Calculated properties

crystal & space group & theory & result \\
\hline
Ca$_{2}$Cu$_{3}$AuAs$_{4}$ & No. 115 & r2SCAN meta-GGA & Drude plasma energy ħΩ_p 4.29 eV; rms Fermi velocity ⟨v_F²⟩^(1/2) 6.28 ×10⁵ m/s; figure of merit ρ$_{0λ}$ 18.9 ×10⁻¹⁶ Ω m²; plasma frequency along the direction where it is lowest 2.34 eV; largest principal plasma frequency 4.98 eV; ρλ product along the best axis 14.3 ×10⁻¹⁶ Ω m² \\
CaAu$_{6}$Si$_{2}$ & No. 123 & r2SCAN meta-GGA & Drude plasma energy ħΩ_p 5.39 eV; rms Fermi velocity ⟨v_F²⟩^(1/2) 8.40 ×10⁵ m/s; figure of merit ρ$_{0λ}$ 15.2 ×10⁻¹⁶ Ω m²; plasma frequency along the direction where it is lowest 4.12 eV; largest principal plasma frequency 5.93 eV; ρλ product along the best axis 13.0 ×10⁻¹⁶ Ω m² \\
Zr$_{4}$Ti$_{2}$C$_{3}$S$_{3}$ & No. 15 & r2SCAN meta-GGA & Drude plasma energy ħΩ_p 2.67 eV; rms Fermi velocity ⟨v_F²⟩^(1/2) 4.37 ×10⁵ m/s; figure of merit ρ$_{0λ}$ 32.6 ×10⁻¹⁶ Ω m²; plasma frequency along the direction where it is lowest 1.74 eV; largest principal plasma frequency 3.03 eV; ρλ product along the best axis 25.8 ×10⁻¹⁶ Ω m² \\
BaCu$_{2}$As$_{2}$ & No. 129 & r2SCAN meta-GGA & Drude plasma energy ħΩ_p 4.31 eV; rms Fermi velocity ⟨v_F²⟩^(1/2) 6.47 ×10⁵ m/s; figure of merit ρ$_{0λ}$ 18.1 ×10⁻¹⁶ Ω m²; plasma frequency along the direction where it is lowest 1.90 eV; largest principal plasma frequency 5.10 eV; ρλ product along the best axis 13.1 ×10⁻¹⁶ Ω m² \\
PuIrIn$_{5}$ & No. 123 & r2SCAN meta-GGA & Drude plasma energy ħΩ_p 2.88 eV; rms Fermi velocity ⟨v_F²⟩^(1/2) 3.68 ×10⁵ m/s; figure of merit ρ$_{0λ}$ 24.5 ×10⁻¹⁶ Ω m²; plasma frequency along the direction where it is lowest 2.59 eV; largest principal plasma frequency 3.02 eV; ρλ product along the best axis 23.2 ×10⁻¹⁶ Ω m² \\
Sc$_{4}$CTe$_{2}$S & No. 10 & r2SCAN meta-GGA & Drude plasma energy ħΩ_p 2.45 eV; rms Fermi velocity ⟨v_F²⟩^(1/2) 3.39 ×10⁵ m/s; figure of merit ρ$_{0λ}$ 29.4 ×10⁻¹⁶ Ω m²; plasma frequency along the direction where it is lowest 1.45 eV; largest principal plasma frequency 2.86 eV; ρλ product along the best axis 22.2 ×10⁻¹⁶ Ω m² \\
Sr2Ni4GeSb3 & P-4m2 & r2SCAN meta-GGA & Drude plasma energy ħΩ_p 4.28 eV; rms Fermi velocity ⟨v_F²⟩^(1/2) 5.07 ×10⁵ m/s; figure of merit ρ$_{0λ}$ 14.1 ×10⁻¹⁶ Ω m²; plasma frequency along the direction where it is lowest 3.02 eV; largest principal plasma frequency 4.79 eV; ρλ product along the best axis 11.5 ×10⁻¹⁶ Ω m² \\
tetragonal SrCrO3 & P4/mmm & r2SCAN+U & Drude plasma energy ħΩ_p 2.47 eV; rms Fermi velocity ⟨v_F²⟩^(1/2) 2.09 ×10⁵ m/s; figure of merit ρ$_{0λ}$ 18.9 ×10⁻¹⁶ Ω m²; plasma frequency along the direction where it is lowest 0.54 eV; largest principal plasma frequency 3.00 eV; ρλ product along the best axis 12.9 ×10⁻¹⁶ Ω m² \\
Er$_{2}$Mo$_{3}$Si$_{4}$ & No. 14 & r2SCAN meta-GGA & Drude plasma energy ħΩ_p 1.44 eV; rms Fermi velocity ⟨v_F²⟩^(1/2) 2.16 ×10⁵ m/s; figure of merit ρ$_{0λ}$ 57.5 ×10⁻¹⁶ Ω m²; plasma frequency along the direction where it is lowest 1.32 eV; largest principal plasma frequency 1.55 eV; ρλ product along the best axis 50.2 ×10⁻¹⁶ Ω m² \\
Ta4Mo5 & I4/mmm & r2SCAN meta-GGA & Drude plasma energy ħΩ_p 6.34 eV; rms Fermi velocity ⟨v_F²⟩^(1/2) 7.25 ×10⁵ m/s; figure of merit ρ$_{0λ}$ 9.21 ×10⁻¹⁶ Ω m²; plasma frequency along the direction where it is lowest 5.97 eV; largest principal plasma frequency 7.03 eV; ρλ product along the best axis 7.34 ×10⁻¹⁶ Ω m² \\
VCr$_{5}$Ge$_{2}$ & No. 115 & r2SCAN meta-GGA & Drude plasma energy ħΩ_p 4.26 eV; rms Fermi velocity ⟨v_F²⟩^(1/2) 3.50 ×10⁵ m/s; plasma frequency along the direction where it is lowest 3.68 eV; largest principal plasma frequency 4.53 eV \\
Mg$_{5}$NbIr$_{6}$ & No. 71 & r2SCAN meta-GGA & Drude plasma energy ħΩ_p 5.25 eV; rms Fermi velocity ⟨v_F²⟩^(1/2) 6.88 ×10⁵ m/s; figure of merit ρ$_{0λ}$ 13.2 ×10⁻¹⁶ Ω m²; plasma frequency along the direction where it is lowest 4.58 eV; largest principal plasma frequency 5.58 eV; ρλ product along the best axis 11.7 ×10⁻¹⁶ Ω m² \\
ZnSc$_{5}$S$_{8}$ & No. 216 & r2SCAN meta-GGA & Drude plasma energy ħΩ_p 2.05 eV; rms Fermi velocity ⟨v_F²⟩^(1/2) 3.41 ×10⁵ m/s; figure of merit ρ$_{0λ}$ 40.2 ×10⁻¹⁶ Ω m² \\
Nb$_{3}$Zn & No. 221 & r2SCAN meta-GGA & Drude plasma energy ħΩ_p 6.32 eV; rms Fermi velocity ⟨v_F²⟩^(1/2) 4.41 ×10⁵ m/s; figure of merit ρ$_{0λ}$ 6.10 ×10⁻¹⁶ Ω m² \\
CaTiIr$_{2}$Si & No. 119 & r2SCAN meta-GGA & Drude plasma energy ħΩ_p 3.65 eV; rms Fermi velocity ⟨v_F²⟩^(1/2) 3.65 ×10⁵ m/s; figure of merit ρ$_{0λ}$ 14.7 ×10⁻¹⁶ Ω m²; plasma frequency along the direction where it is lowest 3.56 eV; largest principal plasma frequency 3.69 eV; ρλ product along the best axis 14.1 ×10⁻¹⁶ Ω m² \\
Y$_{3}$AuIn$_{2}$ & No. 123 & r2SCAN meta-GGA & Drude plasma energy ħΩ_p 3.77 eV; rms Fermi velocity ⟨v_F²⟩^(1/2) 5.10 ×10⁵ m/s; figure of merit ρ$_{0λ}$ 19.4 ×10⁻¹⁶ Ω m²; plasma frequency along the direction where it is lowest 3.73 eV; largest principal plasma frequency 3.83 eV; ρλ product along the best axis 17.8 ×10⁻¹⁶ Ω m² \\
V3Co3Ga2 & R3m & r2SCAN meta-GGA & Drude plasma energy ħΩ_p 1.14 eV; rms Fermi velocity ⟨v_F²⟩^(1/2) 1.29 ×10⁵ m/s; figure of merit ρ$_{0λ}$ 53.0 ×10⁻¹⁶ Ω m²; plasma frequency along the direction where it is lowest 0.30 eV; largest principal plasma frequency 1.38 eV; ρλ product along the best axis 36.4 ×10⁻¹⁶ Ω m² \\
LaMg$_{2}$Zn & No. 216 & r2SCAN meta-GGA & Drude plasma energy ħΩ_p 4.43 eV; rms Fermi velocity ⟨v_F²⟩^(1/2) 6.36 ×10⁵ m/s; figure of merit ρ$_{0λ}$ 16.1 ×10⁻¹⁶ Ω m² \\
Cu6InGa & Pmm2 & r2SCAN meta-GGA & Drude plasma energy ħΩ_p 7.77 eV; rms Fermi velocity ⟨v_F²⟩^(1/2) 9.81 ×10⁵ m/s; figure of merit ρ$_{0λ}$ 8.40 ×10⁻¹⁶ Ω m²; plasma frequency along the direction where it is lowest 7.10 eV; largest principal plasma frequency 8.49 eV; ρλ product along the best axis 7.39 ×10⁻¹⁶ Ω m² \\
Y$_{7}$PS$_{5}$ & No. 12 & r2SCAN meta-GGA & Drude plasma energy ħΩ_p 2.50 eV; rms Fermi velocity ⟨v_F²⟩^(1/2) 3.40 ×10⁵ m/s; figure of merit ρ$_{0λ}$ 29.7 ×10⁻¹⁶ Ω m²; plasma frequency along the direction where it is lowest 1.81 eV; largest principal plasma frequency 3.00 eV; ρλ product along the best axis 22.2 ×10⁻¹⁶ Ω m² \\
Ca2Au2Bi & P4/mbm & r2SCAN+rVV10 & Drude plasma energy ħΩ_p 5.05 eV; rms Fermi velocity ⟨v_F²⟩^(1/2) 8.90 ×10⁵ m/s; figure of merit ρ$_{0λ}$ 18.1 ×10⁻¹⁶ Ω m²; plasma frequency along the direction where it is lowest 4.22 eV; largest principal plasma frequency 6.38 eV; ρλ product along the best axis 12.5 ×10⁻¹⁶ Ω m² \\
Co$_{2}$Pt$_{3}$Zn & No. 123 & r2SCAN meta-GGA & Drude plasma energy ħΩ_p 6.34 eV; rms Fermi velocity ⟨v_F²⟩^(1/2) 6.24 ×10⁵ m/s; figure of merit ρ$_{0λ}$ 9.24 ×10⁻¹⁶ Ω m²; plasma frequency along the direction where it is lowest 6.06 eV; largest principal plasma frequency 6.48 eV; ρλ product along the best axis 8.37 ×10⁻¹⁶ Ω m² \\
Cu6GaSi & P-6m2 & r2SCAN meta-GGA & Drude plasma energy ħΩ_p 7.36 eV; rms Fermi velocity ⟨v_F²⟩^(1/2) 9.28 ×10⁵ m/s; figure of merit ρ$_{0λ}$ 8.69 ×10⁻¹⁶ Ω m²; plasma frequency along the direction where it is lowest 7.01 eV; largest principal plasma frequency 8.02 eV; ρλ product along the best axis 7.57 ×10⁻¹⁶ Ω m² \\
CaAu$_{2}$Ge$_{2}$ & No. 139 & r2SCAN meta-GGA & Drude plasma energy ħΩ_p 6.33 eV; rms Fermi velocity ⟨v_F²⟩^(1/2) 8.33 ×10⁵ m/s; figure of merit ρ$_{0λ}$ 10.7 ×10⁻¹⁶ Ω m²; plasma frequency along the direction where it is lowest 4.78 eV; largest principal plasma frequency 6.98 eV; ρλ product along the best axis 9.15 ×10⁻¹⁶ Ω m² \\